DFT results

* Ho1 I6 Na3 (C2, #5): r²SCAN+rVV10 (remark: 4f levels left out) energy above the convex hull 10 meV/atom, calculated density 4.44 g/cm3, ΔHf (incl. SOC) -1.498 eV atom⁻¹
* F8 La1 Li2 Pu1 (I4̄, #82): DFT (r2SCAN) energy above the convex hull 46 meV/atom, crystal binding energy relative to isolated atoms 5.36 eV atom⁻¹, calculated density 5.65 g/cm3, ΔHf (incl. SOC) -3.887 eV atom⁻¹
* C₁₃H₁₃N₃O₄ (Pc, #7): r²SCAN+rVV10 energy above the convex hull 269 meV/atom, crystal binding energy relative to isolated atoms 4.95 eV atom⁻¹, calculated density 1.54 g/cm3
* C3 Ga1 N1 Si3 (Pm, #6): DFT (r2SCAN) energy above the convex hull 43 meV/atom, crystal binding energy relative to isolated atoms 5.97 eV atom⁻¹, calculated density 4.03 g/cm3
* RbDyW2O8 (P-3m1): DFT (r2SCAN) (remark: 4f levels left out) energy above the convex hull 56 meV/atom, calculated density 5.16 g/cm3, ΔHf (incl. SOC) -2.710 eV atom⁻¹
* SnV2Cl6 (C2/m): r²SCAN+U+rVV10 energy above the convex hull 61 meV/atom, calculated density 3.26 g/cm3, ΔHf (incl. SOC) -1.398 eV atom⁻¹
* B2 Ba2 Hg1 O6 (C2/m, #12): DFT (r2SCAN) energy above the convex hull 18 meV/atom, crystal binding energy relative to isolated atoms 5.58 eV atom⁻¹, calculated density 6.27 g/cm3, ΔHf (incl. SOC) -2.489 eV atom⁻¹
* Al12 Ca1 O19 (P6₃mc, #186): DFT (r2SCAN) energy above the convex hull 2 meV/atom, crystal binding energy relative to isolated atoms 6.41 eV atom⁻¹, calculated density 3.79 g/cm3; vs expt.: Al12 Ca1 O19 (hibonite, magnetoplumbite type, P63/mmc): density 3.79 g/cm³ (theoretical density)
* Fe(BC4N4)2·2H2O (I-42d): r²SCAN+rVV10 energy above the convex hull 470 meV/atom, crystal binding energy relative to isolated atoms 5.38 eV atom⁻¹, calculated density 1.59 g/cm3
* As1 K2 O4 Rb1 (I4̄2m, #121): DFT (r2SCAN) energy above the convex hull 36 meV/atom, crystal binding energy relative to isolated atoms 3.92 eV atom⁻¹, calculated density 3.26 g/cm3
* Ca2 Ce1 Hf1 N4 (P2/m, #10): DFT (r2SCAN) energy above the convex hull 33 meV/atom, crystal binding energy relative to isolated atoms 5.84 eV atom⁻¹, calculated density 6.61 g/cm3, ΔHf (incl. SOC) -1.638 eV atom⁻¹
* C₁₀H₂₂O₂ (P2₁/c, #14): r²SCAN+rVV10 energy above the convex hull 69 meV/atom, crystal binding energy relative to isolated atoms 4.24 eV atom⁻¹, calculated density 1.20 g/cm3